According to r²SCAN, In₃Pt₂SnSr₂ (Cm, No. 8) has a wavelength (dip in reflectance) of 520 nm and a reflectance (dip in reflectance) of 49 %. According to r²SCAN, CuGe₃LaSr (Fmmm, No. 69) has a wavelength (dip in reflectance) of 660 nm and a reflectance (dip in reflectance) of 43 %. At the r²SCAN level, Ga₂NTi₃ (P4₁32, No. 213) shows a wavelength (dip in reflectance) of 740 nm and a reflectance (dip in reflectance) of 44 %. According to r²SCAN, ZrPdAu (I4mm) has a wavelength (dip in reflectance) of 410 nm and a reflectance (dip in reflectance) of 39 %. According to r2SCAN+rVV10, AuBi₂Ca₃Sn₃ (P6̄2m, No. 189) has a wavelength (dip in reflectance) of 640 nm and a reflectance (dip in reflectance) of 47 %. According to r2SCAN+rVV10, Y6AsTe3Se2 (C2/m) has a wavelength (dip in reflectance) of 430 nm and a reflectance (dip in reflectance) of 19 %. At the r²SCAN level, Ba₂CaGa₂ (R3̄m, No. 166) shows a wavelength (dip in reflectance) of 630 nm and a reflectance (dip in reflectance) of 44 %. According to r²SCAN, CsCl-type TcTi has a wavelength (dip in reflectance) of 700 nm and a reflectance (dip in reflectance) of 42 %. At the r²SCAN level, BaZnIn2Sn (Imm2) shows a wavelength (dip in reflectance) of 550 nm and a reflectance (dip in reflectance) of 58 %. According to r²SCAN, PPtZr₃ (Cmcm, No. 63) has a wavelength (dip in reflectance) of 410 nm and a reflectance (dip in reflectance) of 37 %. At the r²SCAN level, Al₂MgNi₃ (P4/mmm, No. 123) shows a wavelength (dip in reflectance) of 520 nm and a reflectance (dip in reflectance) of 42 %. According to r²SCAN, GaMg₂Zn₂ (Immm, No. 71) has a wavelength (dip in reflectance) of 550 nm and a reflectance (dip in reflectance) of 69 %.